When CoO2 in C2/m is calculated with r²SCAN+U, the magnetic moment is 0.00 μB/formula unit. When SrFe2S4 in I4/m is calculated with r²SCAN, the total magnetic moment per formula unit is 0.00 μB.